With r2SCAN meta-GGA, we obtain for Sr11Ru10O33 (space group P-1) a m_net per magnetic atom (spins free to rotate) of 0.00 μ_B. With PET-OMat-S (machine-learned potential), we obtain for Fe5Ga (space group C2/m) (+0.8% uniaxial strain along [010]) a mean atomic volume of 12 Å³ per atom. Calculations on FeNaO4Se (space group No. 61) with r2SCAN+U+rVV10 yield a highest magnetic moment on any atom of 3.88 μ_B, a saturation magnetisation μ_0M_s of 0.00 T and an E(lowest non-FM order) − E(FM) of -141.3 meV per magnetic atom. Calculations on Ba2O8V2Zn (space group No. 14) with RPBE yield a lattice constant a of 8.393 Å, a unit-cell edge length b of 16.714 Å, a cell parameter along the c axis of 6.212 Å and a beta of 89.95 deg. Calculations on Ca2PtY (space group No. 99) with r2SCAN meta-GGA yield a Drude plasma frequency of 3.60 eV, a Fermi-surface rms average of vF of 5.02 ×10⁵ m/s, a bulk resistivity × electron mean free path of 20.6 ×10⁻¹⁶ Ω m², a minimum plasma frequency of 3.48 eV, a largest principal value of ωp of 3.83 eV and an electrical resistivity times electron mean free path (ρ·λ) for transport along the best axis of 20.5 ×10⁻¹⁶ Ω m². Calculations on Al2Co3Fe (space group No. 123) (uniaxially strained by +0.5% along [001]) with MGGAC yield a net magnetization of 0.9 μB per atom. With r2SCAN with HSE06 band edges, we obtain for an interstitial H atom (H_i) in F7SnY (space group No. 14) (in the growth limit that most favours this defect) a formation energy in the +1 charge state with the Fermi level at the valence band maximum of -3.39 eV, a formation energy in the 0 charge state with the Fermi level at the valence band maximum of 2.64 eV and a formation energy in the -1 charge state with the Fermi level at the valence band maximum of 7.96 eV. With r2SCAN+rVV10, we obtain for RbS4Sm (space group No. 125) (remark: 4f levels left out) an energy above the ground-state hull of 1 meV/atom and a mass per unit volume of 4.09 g cm⁻³. With r2SCAN meta-GGA, we obtain for a neutral Zr vacancy (VZr) (3-fold site) in C3PZr4 (space group No. 166) (32-atom simulation cell) (remark: doubtful: a label or description may not fit the structure that was computed) an average outward relaxation of the first-neighbor shell around the defect of 0.135 Å. Calculations on trirutile zinc tantalate with PBE0 yield a formation energy from the elements of -2.7 eV atom⁻¹. Calculations on WNiRhIr (space group I-4m2) with r2SCAN meta-GGA yield a real part ε1 of the complex permittivity for 633 nm light of 8.8 and a dielectric loss factor ε″ at 633 nm wavelength of 33. Calculations on Na4P2Se6 (space group No. 64) with r2SCAN+rVV10 yield a formation energy from the elements of -0.8 eV atom⁻¹.